{"formula": "monoclinic Ta₂Co₇", "sg": "C2/m, No. 12", "case": "in the Hf₂Co₇ lattice", "xc": "r²SCAN", "density of states within about 0.2 eV of the Fermi level [states/eV per atom]": 0.943, "spin polarisation near the Fermi level [%]": -43.90, "largest spin moment on one atom [μB]": 1.808}
{"formula": "TiAuZnAl", "sg": "Pmmm", "xc": "r²SCAN", "density of states within about 0.2 eV of the Fermi level [states/eV per atom]": 0.512, "mean Fermi velocity [10⁵ m/s]": 4.788}